{"formula": "YCrB4", "sg": "Pbam", "case": "(010) face, outermost layer 2 B, subsurface Y", "xc": "r2SCAN meta-GGA", "tensile surface stress averaged over directions [N/m]": 0.3}
{"formula": "BaV4O9", "sg": "P2/c", "case": "(10-1) face, outermost layer O, subsurface O", "xc": "r2SCAN+U", "tensile surface stress averaged over directions [N/m]": 0.8}
{"formula": "PtSnTe", "sg": "Pca21", "case": "(010) surface, ending in Te over Pt", "xc": "r2SCAN meta-GGA", "tensile surface stress averaged over directions [N/m]": 0.2}
{"formula": "D022 VAl3", "case": "(101) face, outermost layer a half layer of Al, subsurface Al and V", "xc": "r2SCAN meta-GGA", "tensile surface stress averaged over directions [N/m]": 2.2}
{"formula": "Ba3GeO5", "sg": "I4/mcm", "case": "(112) face, outermost layer a half layer of Ba, subsurface O", "xc": "r2SCAN meta-GGA", "tensile surface stress averaged over directions [N/m]": 0.0}
{"formula": "LaAsTe", "sg": "Pnma", "case": "(101) face, outermost layer LaTe, subsurface Te", "xc": "r2SCAN+rVV10", "tensile surface stress averaged over directions [N/m]": 0.5}
{"formula": "Ba3Pd2Sb4", "sg": "C2/m", "case": "(001) face, outermost layer Sb, subsurface Ba", "xc": "r2SCAN+rVV10", "tensile surface stress averaged over directions [N/m]": 0.7}
{"formula": "Heusler Pd2ZrAl", "sg": "Fm-3m", "case": "(100) surface, ending in half a plane of Pd over ZrAl", "xc": "r2SCAN meta-GGA", "tensile surface stress averaged over directions [N/m]": 2.5}
{"formula": "LiMg2Tl", "sg": "Fm-3m", "case": "(111) face, outermost layer a half layer of Li, subsurface Mg", "xc": "r2SCAN meta-GGA", "tensile surface stress averaged over directions [N/m]": 0.6}
{"formula": "Sr2Cu2O5", "sg": "Pbam", "case": "(110) face, outermost layer O, subsurface Cu", "xc": "r2SCAN meta-GGA", "tensile surface stress averaged over directions [N/m]": 1.0}
{"formula": "Y6In2C", "sg": "Fm-3m", "case": "(110) face, outermost layer a half layer of Y, subsurface Y2In2C", "xc": "r2SCAN meta-GGA", "tensile surface stress averaged over directions [N/m]": 0.9}
{"formula": "BaZnPF", "sg": "P4/nmm", "case": "(102) face, outermost layer ZnF, subsurface Ba", "xc": "r2SCAN meta-GGA", "tensile surface stress averaged over directions [N/m]": 1.0}
{"formula": "Zr4C3O", "sg": "Cmmm", "case": "(110) face, outermost layer a half layer of CO, subsurface 2 Zr", "xc": "r2SCAN meta-GGA", "tensile surface stress averaged over directions [N/m]": -1.1}
{"formula": "tetragonal Na3PS4", "sg": "P-421c", "case": "(100) face, outermost layer S, subsurface S and Na3P", "xc": "r2SCAN meta-GGA", "tensile surface stress averaged over directions [N/m]": 0.5}
{"formula": "CsKMo3O10", "sg": "P-1", "case": "(001) surface, ending in O over Cs", "xc": "r2SCAN meta-GGA", "tensile surface stress averaged over directions [N/m]": 0.1}
{"formula": "ReAl6", "sg": "Cmcm", "case": "(110) face, outermost layer Al, subsurface 2 Al", "xc": "r2SCAN meta-GGA", "tensile surface stress averaged over directions [N/m]": 1.4}
{"formula": "LiNbWO6", "sg": "P-421m", "case": "(001) face, outermost layer Li, subsurface 2 O", "xc": "r2SCAN meta-GGA", "tensile surface stress averaged over directions [N/m]": 0.7}
{"formula": "L1₁-ordered PtCu", "case": "(10-11) face, outermost layer a half layer of Pt, subsurface Cu", "xc": "r2SCAN meta-GGA", "tensile surface stress averaged over directions [N/m]": 2.0}
{"formula": "Mn3B", "sg": "Cmcm", "case": "(010) face, outermost layer Mn, subsurface 2 Mn", "xc": "r2SCAN meta-GGA", "tensile surface stress averaged over directions [N/m]": 0.2}
{"formula": "ScCo2CP", "sg": "Cmcm", "case": "(112) surface, ending in Co over P", "xc": "r2SCAN meta-GGA", "tensile surface stress averaged over directions [N/m]": 2.1}
{"formula": "Sr11In7", "sg": "Fm-3m", "case": "(100) face, outermost layer In, subsurface 4 In", "xc": "r2SCAN meta-GGA", "tensile surface stress averaged over directions [N/m]": 0.1}
{"formula": "TaO2", "sg": "Pbca", "case": "(302) face, outermost layer 0.125 O (out of TaO2), subsurface a half layer of TaO2, TaO1.875 (out of TaO2) and TaO2", "xc": "r2SCAN meta-GGA", "tensile surface stress averaged over directions [N/m]": 0.6}
{"formula": "Sc6MnSb2", "sg": "P-62m", "case": "(10-10) face, outermost layer Sc, subsurface Sb", "xc": "r2SCAN meta-GGA", "tensile surface stress averaged over directions [N/m]": 0.3}
{"formula": "C15 CaPt2", "case": "(100) face, outermost layer a half layer of Ca, subsurface 2 Pt", "xc": "r2SCAN meta-GGA", "tensile surface stress averaged over directions [N/m]": 1.5}
{"formula": "GeAsTe2", "sg": "Pmmm", "case": "(111) face, outermost layer a half layer of AsTe, subsurface GeTe", "xc": "r2SCAN+rVV10", "tensile surface stress averaged over directions [N/m]": 0.1}
{"formula": "ullmannite-type PdSbS", "sg": "P213", "case": "(110) surface, ending in S over Pd2SbS", "xc": "r2SCAN meta-GGA", "tensile surface stress averaged over directions [N/m]": 0.7}
{"formula": "TmNiGa", "sg": "Pnma", "case": "(101) face, outermost layer TmNi, subsurface Tm", "xc": "r2SCAN meta-GGA", "tensile surface stress averaged over directions [N/m]": 0.6}
{"formula": "B1 ZnSe", "case": "(100) face, outermost layer ZnSe, subsurface ZnSe", "xc": "r2SCAN meta-GGA", "tensile surface stress averaged over directions [N/m]": 1.9}
{"formula": "Co6GaAl5", "sg": "Cmmm", "case": "(021) surface, ending in half a plane of Ga over Co", "xc": "r2SCAN meta-GGA", "tensile surface stress averaged over directions [N/m]": 1.5}
{"formula": "YCrS3", "sg": "Pnma", "case": "(010) face, outermost layer a half layer of Cr, subsurface S", "xc": "r2SCAN meta-GGA", "tensile surface stress averaged over directions [N/m]": 0.2}
{"formula": "Y2RuIrGa", "sg": "Imm2", "case": "(110) face, outermost layer a half layer of Ga, subsurface Y", "xc": "r2SCAN meta-GGA", "tensile surface stress averaged over directions [N/m]": 2.6}
{"formula": "LaMgRh", "sg": "Pnma", "case": "(100) face, outermost layer a half layer of Mg, subsurface a half layer of Mg and La", "xc": "r2SCAN meta-GGA", "tensile surface stress averaged over directions [N/m]": 1.5}